Simulation summary

## Hf3Ru2Au (space group P4/mmm)
r2SCAN results
C$_{abs}$/V of a small sphere in water (400–700 nm): 15 μm²/μm³
C$_{abs}$/V of a small sphere in water (700–1350 nm): 5.2 μm²/μm³

## MgTi2Pd8 (space group C2/m)
r2SCAN results
Ti–Pd nearest-neighbor distance: 2.60 Å
Mg–Pd nearest-neighbor distance: 2.70 Å

## Ti$_4$V$_2$Co$_5$Ir (space group Cm, No. 8)
PET-OMat-S (machine-learned potential) results
Voigt–Reuss–Hill shear modulus: 57.71 GPa
aggregate Young's modulus Y (VRH): 155.9 GPa
highest Γ-point phonon frequency of the simulation cell: 306.4 1/cm
energy relative to the composition-weighted average of Ti$_6$Co$_5$Ir and V$_6$Co$_5$Ir in their Immm forms: 10.36 meV per atom
Poisson's ratio (Voigt–Reuss–Hill average): 0.351
longitudinal sound velocity v$_l$ (polycrystalline): 5.557 km s⁻¹

## Sc6MnGa5 (space group Immm), (001) surface, 20.8 Å film
HSE06 results
remark: doubtful: it includes the strain energy of another functional's geometry
specific surface energy: 1.31 J m-2

## Pd$_2$Pt$_3$Ga$_8$ (space group Cmmm, No. 65)
r2SCAN results
Re ε$_r$ at 633 nm wavelength: -8.5
dielectric loss factor ε″ at 633 nm wavelength: 16

## DyPS4 (space group I41/acd), native S interstitial (S_i), optimal growth conditions for forming the defect
r2SCAN with HSE06 band edges results
remark: further charges may be stable
formation energy E$_f$ of the defect with charge +2 for a Fermi level at the top of the valence band: -0.39 eV
formation energy E$_f$ of the defect with charge +1 for a Fermi level at the top of the valence band: 0.51 eV
formation energy E$_f$ of the defect with charge 0 for a Fermi level at the top of the valence band: 1.34 eV
formation energy E$_f$ of the defect with charge -2 for a Fermi level at the top of the valence band: 6.30 eV

## Ba$_6$SrMg$_5$ (space group Immm, No. 71)
r2SCAN results
N_5d(E$_F$) of Ba in states/(eV·Ba atom): 1.21
N_4d(E$_F$) of Sr in states/(eV·Sr atom): 1.07

## CsKPdTe$_2$ (space group Imm2, No. 44)
r2SCAN with spin–orbit coupling results
spin-orbit-induced spin splitting in the valence band: 19 meV
valence-band spin-splitting strength α$_v$: 0.38 eV Å
magnitude of the conduction-band spin splitting: 16 meV

## Eu$_2$GeS$_4$ (space group P2$_1$/m, No. 11)
r2SCAN results
S 3p PDOS per atom integrated over occupied states: 4.6
mean energy of the filled sulfur 3p states measured from the valence band edge: -4.21 eV

## V$_2$Ru$_3$In (space group P4/mmm, No. 123)
r2SCAN results
C$_{abs}$/V of a small sphere in water (400–700 nm): 7.1 μm²/μm³
C$_{abs}$/V of a small sphere in water (700–1350 nm): 2.6 μm²/μm³

## BaCaLaBiO$_6$ (space group P$\bar{1}$, No. 2)
r2SCAN results
hole effective mass at 7° from the normal to the ab plane: 1.4 m_0
effective mass of holes in a direction inclined at 12° to [1$\bar{1}$0]: 3.1 m_0
effective mass of holes in a direction inclined at 11° to [110]: 6.5 m_0

## hexagonal LiPd (10$\bar{1}$1)/W (110) (Im$\bar{3}$m) interface
r2SCAN+rVV10 results
work per unit area to separate the interface into two free surfaces: 3.43 J m-2
shortest nearest-neighbour distance across the interface: 2.60 Å
V$_{CPD}$: -1.24 eV

## Ca3Bi2 (space group R-3c)
r2SCAN+rVV10 results
DOS effective mass m$_d$* of the conduction band: 0.17 m_0
effective density of states at the conduction band edge at 300 K: 1.8e+18 cm^-3
gap to the next-higher conduction band: 0.63 eV
valence-band hole effective mass: 0.71 m_0
hole DOS mass m$_{dh}$: 2.0 m_0
N$_v$ at 300 K: 7.4e+19 cm^-3

## BaPd$_2$Ge (space group Cmcm, No. 63)
r2SCAN results
magnitude of C$_Q$(Pd): 172 MHz
highest pure quadrupole resonance frequency of palladium: 51.0 MHz
V$_{zz}$ at the Ge nucleus: 3.83 ×10²¹ V/m²
electric field gradient asymmetry η at the germanium nucleus: 0.22
magnitude of C$_Q$(Ge): 18.2 MHz
highest pure quadrupole resonance frequency of germanium: 3.02 MHz

## Sr$_2$Cu$_4$Zn$_3$Ga (space group P$\bar{4}$m2, No. 115)
r2SCAN results
Re ε$_r$ at 633 nm wavelength: -17
dielectric loss factor ε″ at 633 nm wavelength: 14

## ZrMo$_2$SiC$_4$ (space group P3m1, No. 156)
r2SCAN results
lattice constant a: 3.428 Å
c-axis lattice parameter: 10.14 Å